tetragonal ZrO$_2$(001) deposited on tetragonal InGaP$_2$(001) [zincblende (100)] | r²SCAN+rVV10 with HSE06 band edges | VBO (film − the substrate) -4.13 eV | CBO (film − the substrate) -0.219 eV
Sr6SnGeNF in F-43m, at the lattice parameters of Sr6SnPbNF | hybrid DFT (HSE06) | lowest optical phonon frequency at Γ (imaginary shown as negative) -36.94 1/cm
ZrRhSb in F$\bar{4}$3m | DFT (PBEsol) (remark: without LO-TO splitting) | highest optical phonon frequency at Γ 211 1/cm
RbLiTlF$_5$ in C2/c | hybrid DFT (HSE06) | calculated E$_g$^dir 5.20 eV | calculated band gap with SOC 5.18 eV | calculated direct gap E$_g$,dir with spin-orbit coupling included 5.18 eV
GdThAs$_2$ in R$\bar{3}$m | r²SCAN+rVV10 | absolute value of the spin moment μ$_S$ at the Gd site (SOC included) 7.02 Bohr magnetons
Sc2NiRh in P4/mmm | DFT (r2SCAN) | average atomic basin volume of scandium from Bader analysis 10.5 Å³ | average atomic basin volume of nickel from Bader analysis 19.8 Å³ | average atomic basin volume of rhodium from Bader analysis 23.9 Å³
Sn2Ta2O7 in Fd-3m | PBE0 | unit-cell edge length a 10.625 angstrom [experiment: a = 10.57 Å (sukulaite)]
RbTl$_2$Np$_3$O$_{12}$ in R$\bar{3}$m | r²SCAN shifted to the HSE06 gap | calculated blueshift of the absorption onset from the bandgap 0.78 eV | photon energy at which the direct absorption coefficient reaches 10 μm⁻¹ 3.17 eV | optical absorption coefficient for vertical transitions at a wavelength of 589 nm 0.00 per μm | ideal solar cell efficiency η (thickness L = 0.5 μm, direct absorption) 4.6 %
cubic Ir(110) on a sulvanite-type Cu$_3$VSe$_4$(100) substrate, fit 3 | r²SCAN+rVV10 with HSE06 band edges (remark: this method failed a lab check: a barrier's change between two metals on one substrate) | φ$_{Bn}$ 0.731 eV | φ$_{Bp}$ 0.966 eV
V$_2$IrC in R3m, [11$\bar{2}$0] axis strained uniaxially by +0.5% | DFT (r2SCAN) | average strain perpendicular to the loading direction -0.119 %
Nb$_4$NiSi in P4/mcc | DFT (r2SCAN) | frequency-pressure slope of the highest phonon mode 3.9 cm-1/GPa | mode Grüneisen parameter of the highest-frequency phonon 1.75 | smallest Gruneisen parameter of phonon modes at 50 cm-1 and above 0.8 | modulus of volume elasticity 199 GPa
MnBPO in Pmc2$_1$ | DFT (r2SCAN) | average atomic basin volume of manganese from Bader analysis 13.0 Å³ | average atomic basin volume of boron from Bader analysis 3.8 Å³ | average atomic basin volume of phosphorus from Bader analysis 20.9 Å³ | average atomic basin volume of oxygen from Bader analysis 12.2 Å³
HfThBr8 in I-4m2 | hybrid DFT (HSE06) (remark: without LO-TO splitting) | highest optical phonon frequency at Γ 216 1/cm
AlPuF$_6$ in Fm$\bar{3}$m | DFT (r2SCAN) | energy above hull (E$_{hull}$) 93 meV per atom | cohesive energy E$_c$ 5.45 eV atom⁻¹ | mass density 4.64 g/cm³
NaCuO in I4/mmm, n-type carriers | r²SCAN+SOC | Seebeck coefficient (1e+18 cm⁻³ doping, 900 K) -700 μV/K | Seebeck coefficient (1e+19 cm⁻³ doping, 900 K) -502 μV/K | Seebeck coefficient (1e+20 cm⁻³ doping, 900 K) -307 μV/K | Seebeck coefficient (1e+21 cm⁻³ doping, 900 K) -124 μV/K
interstitial F at the GeO$_2$/Ge(001) interface, 2D concentration of 1.55×10¹⁴ atoms per cm² | DFT (r2SCAN) (remark: a nearly equal site gives another shift; includes band bending; a lone dopant may differ; an idealized interface; this method failed its lab check) | dopant-induced potential step at the GeO$_2$/Ge interface (positive when GeO$_2$ bands rise relative to Ge) 0.55 eV
NaScGe2O6 pyroxene, 300 K | DFT (r2SCAN) | κ$_{lat}$ 2.9 W/(m·K) | isotope-pure lattice thermal conductivity (LTC) 2.9 W/(m·K) | κ$_{ph}$ with boundary scattering for 100 nm grains 2.5 W/(m·K) | thermal diffusivity α (lattice only) 1.2 mm²/s | constant-volume heat capacity 2.48 MJ/(m³ K) | heat-capacity-weighted relative anharmonic linewidth (% of phonon frequency) 3.6
L10 PdZn | DFT (r2SCAN) | Pd 4d PDOS at E$_F$ (states/eV/Pd atom) 0.17 | Zn 3d PDOS at E$_F$ (states/eV/Zn atom) 0.007
Y$_3$CoAl$_3$Ge$_2$ in P$\bar{6}$2m | DFT (r2SCAN) | V$_{zz}$(Al) -2.58 ×10²¹ V/m² | quadrupole asymmetry parameter for aluminum 0.12 | magnitude of the Al quadrupole coupling constant 9.16 MHz | highest Al NQR frequency 2.74 MHz | V$_{zz}$(Ge) -9.69 ×10²¹ V/m² | quadrupole asymmetry parameter for germanium 0.00
Co$_3$PdMn$_4$ in Im$\bar{3}$m, in the unit cell of Co$_3$NiMn$_4$ | hybrid DFT (HSE06) | lowest optical phonon frequency at Γ (imaginary shown as negative) -90.88 1/cm
TmHg in Pm$\bar{3}$m | DFT (r2SCAN) | average atomic basin volume of thulium from Bader analysis 16.9 Å³ | average atomic basin volume of mercury from Bader analysis 31.2 Å³
Pt$_4$GaSb in P4/mmm | DFT (r2SCAN) | magnitude of the Sb quadrupole coupling constant 88.3 MHz | highest Sb NQR frequency 26.5 MHz
LaNb$_4$S$_8$ in C2/m | DFT (r2SCAN) | average Bader charge of La 1.98 e | average Bader charge of Nb 1.62 e | average Bader charge of S -1.06 e
K2Na3AuO4 in C2/m | vdW-DF2 | calculated largest eigenvalue gap in the neighborhood of the Fermi level 1.689 eV | calculated occupied-unoccupied gap 1.689 eV